Simulation summary

With r2SCAN+rVV10 with HSE06 band edges, we obtain for VTe2/single-layer SnO (remark: this method failed a lab check: a barrier's change between two contacts, against spectra) an electron injection barrier of 2.51 eV and a hole injection barrier of 1.478 eV.
Calculations on Np3PuO8 in Pm-3m with r2SCAN meta-GGA yield an effective mass of electrons of 4.20 m_0.
With DFT (PBEsol), we obtain for Rh2CdIn in P4/mmm a c13 of 140.7 GPa, a c33 of 219.5 GPa, a c44 of 100.5 GPa, a Voigt-Reuss-Hill Poisson ratio ν_VRH of 0.317, a speed of sound (longitudinal, polycrystalline) of 4.838 km s⁻¹ and a transverse elastic wave velocity in the polycrystal of 2.504 km s⁻¹.
With r2SCAN meta-GGA, we obtain for Zr5VSb2 in I4/mcm (remark: With all its spins parallel, the crystal lies 8.3 meV per spin above this order in r2SCAN, which is far less than in the model. So its spins don't follow the model, and none of these values can be relied on) an average V spin magnetic moment within the atomic sphere of 1.04 μB.
Calculations on Pd7AlP2Te2 in I4/mmm with r2SCAN meta-GGA yield a ratio of absorption cross-section to particle volume for a small sphere suspended in water at wavelengths of 400 to 700 nm of 16 μm²/μm³ and a ratio of absorption cross-section to particle volume for a small sphere suspended in water at wavelengths of 700 to 1350 nm of 3.0 μm²/μm³.
Calculations on Hf4C3P in R-3m with r2SCAN meta-GGA yield an ε_2 at 0.5 eV excluding the intraband (Drude) term of 1.3, an ε_2 at 0.75 eV excluding the intraband (Drude) term of 6.1, an ε_2 at 1 eV excluding the intraband (Drude) term of 11, an ε_2 at 1.25 eV excluding the intraband (Drude) term of 23, an ε_2 at 1.5 eV excluding the intraband (Drude) term of 26 and an ε_2 at 2 eV excluding the intraband (Drude) term of 12.
With r2SCAN meta-GGA, we obtain for the (110) face of Y2MgCu2 in P4/mbm (a half-occupied layer of Mg termination above Y) a mean in-plane tensile surface stress of 0.4 N/m.
Calculations on Al on Sn's site in Mg2Sn2As3P in C2 with HSE06 hybrid DFT yield a trap level E_t − E_v (-1/0) of 0.04 eV and a trap depth E_c − E_t (-1/0) of 1.44 eV.
Calculations on NaNiH3 in Pm-3m with r2SCAN meta-GGA yield an effective mass of electrons of 0.82 m_0.
Calculations on Ac3Ni2AlO9 in P-3m1 with HSE06 hybrid DFT yield a theoretical E_g (one spin channel) of 3.76 eV.
With r2SCAN meta-GGA, we obtain for BaAl4O7 in C2/c a percentage lattice strain Δa/a at 1% volume dilatation of 0.39, an axial strain ε_b (%) at a volume strain of 1% of 0.31 and a percent expansion of the c axis for 1% volume expansion of 0.32.
With r2SCAN meta-GGA, we obtain for YCuHfS4 in Imma an average on-site IFC (Y) of 158 N/m, an average on-site IFC (Cu) of 46 N/m, an average on-site IFC (Hf) of 167 N/m and an average on-site IFC (S) of 128 N/m.
With r2SCAN meta-GGA, we obtain for Ca4Nb2O9 in P21/c a V/N of 12.8 A^3/atom.
Calculations on SrBiCuS3 in P21/m with r2SCAN meta-GGA yield a strongest IR peak position of 144 cm⁻¹, an intensity of the strongest IR band of 1000 km/mol, a combined IR intensity of all vibrational modes of 2984 km/mol and a maximum polar LO phonon wavenumber of 286 cm⁻¹.
With r2SCAN+SOC, we obtain for AuAgCuIn in P3m1 a N(E) within ~0.2 eV of E_F of 0.296 states/eV per atom.
With r2SCAN meta-GGA, we obtain for Zr2MnSi2 in P4/mbm an ε_2 at 3 eV excluding the intraband (Drude) term of 14 and an ε_2 at 5 eV excluding the intraband (Drude) term of 11.